## HfZrN (100) surface (Pmn21), 8.2 Å slab
r2SCAN meta-GGA results
work function: 3.19 eV

## ordered YSc1.5Al0.5N3 (010) surface (C2/m), 4.9 Å slab
rVV10 results
work function: 3.21 eV

## LiBa2LuSi2 (001) surface (P-4m2)
r2SCAN+rVV10 results
work function: 1.94 eV

## hcp Cu (0001) surface (P63/mmc), 6.2 Å slab
revPBE results
work function: 4.57 eV
observed: Cu (fcc, Fm-3m): work function = 4.65 eV (polycrystal, photoelectric)

## L12 ZrIr3 (111) surface (Pm-3m), 11.5 Å slab
DFT (PBEsol) results
work function: 5.04 eV

## Mg4Ni3 (001) surface (C2/m), 16.0 Å slab
DFT (PBEsol) results
work function: 3.91 eV

## BaPtGe (210) surface (P213)
r2SCAN+rVV10 results
work function: 3.17 eV

## La3Ni2IrAl3 (10-10) surface (P-62m), NM calculation
r2SCAN meta-GGA results
work function: 2.49 eV

## LaIr2B2C (112) surface (I4/mmm)
r2SCAN meta-GGA results
work function: 4.05 eV

## RaAuSb (10-12) surface (P63/mmc)
r2SCAN+rVV10 results
work function: 3.24 eV

## B2 ScIr (110) surface (Pm-3m)
r2SCAN meta-GGA results
work function: 4.18 eV

## La3InB (Pm-3m), (110) surface
DFT (PBE) results
work function: 2.34 eV